r2SCAN run on Li3TaO4 (space group No. 31) finished: unit cell volume = 178.2 Å³, number of formula units Z = 2, volume per atom = 11.13 Å³
PBEsol run on MgMn2Sn2O5 (space group Cm) (remark: not the ground state) finished: unit cell volume (20 atoms) = 321.1 Å³
PBEsol run on BeCd2S2Se (space group No. 119) finished: unit cell volume = 261.2 Å³, number of atoms in the cell = 12
PBEsol run on Sr2RuSnO6 (space group I4/m) finished: conventional cell volume (Z = 2) = 253.4 Å³